Simulation summary

r2SCAN gives CsKCdPb (P2₁/m) a unit cell volume of 345.3 Å³ and a number of atoms in the cell of 8.
r2SCAN+D3(BJ) predicts that zinc-blende CdSe has a unit cell volume (8 atoms) of 226.2 Å³.
r2SCAN+SOC predicts that W₃Mo₃SnGe (R3) has a unit cell volume (hexagonal axes) of 381.5 Å³ and a number of formula units Z of 3.
HSE06 gives NbSi2 (Cmcm) a unit cell volume (12 atoms) of 177.8 Å³.
PBE+U predicts that SrNi₂Ta₂O₉ (Cmc2₁) has a unit cell volume of 733.0 Å³ and a number of atoms in the cell of 56.
PET-OMat-S (machine-learned potential) gives Ni₉GaGe₂ (P3̄m1) a unit cell volume of 136.5 Å³ and a number of atoms in the cell of 12.
r2SCAN+rVV10 predicts that RbTaWO₆ (Imma) has a unit cell volume (36 atoms) of 551.2 Å³.
PBEsol predicts that Ti4Al2CN (P-3m1) has a unit cell volume of 105.9 Å³ and a number of formula units Z of 1.
r2SCAN+U predicts that TiV₂O₆ (Cm) has a unit cell volume of 196.7 Å³, a number of formula units Z of 2 and a volume per atom of 10.93 Å³.
r2SCAN predicts that Rb₇Au₄Br (Cm) has a unit cell volume of 1084 Å³, a number of atoms in the cell of 24 and a volume per atom of 45.15 Å³.
PBEsol predicts that hexagonal close-packed Zr has a unit cell volume (2 atoms) of 44.96 Å³.
r2SCAN predicts that HgZn3S4 (Pmn21) has a unit cell volume (16 atoms) of 336.0 Å³.